DFT results

Nb6AlSn (space group Pm-3, cubic)
functional: r2SCAN meta-GGA
mean energy of a set of vacancies: 2.11 eV

TiFe (space group Pm-3m)
functional: r2SCAN meta-GGA
mean energy of a set of vacancies: 1.84 eV